When HfO2 (space group P42/nmc) is calculated with DFT (PBEsol), the mean electronic relative permittivity is 5.133, the long-wavelength refractive index (mean over directions) is 2.266 and the birefringence (extraordinary less ordinary index) is -0.105. Experimentally, HfO2 (phase not stated) has an electronic permittivity of 4 (refractive index squared) and a refractive index of 1.95 (infrared).